{"compound": "NdCu3Fe4O12", "space_group": "Im-3", "system": "gap: HSE06, wavelength: 589, thickness: 50", "method": "r2SCAN+U with independent particles and HSE06's gap, where absorption reaches 1 per μm", "threshold energy hν for an absorption coefficient of 1 per micron [eV]": 2.08}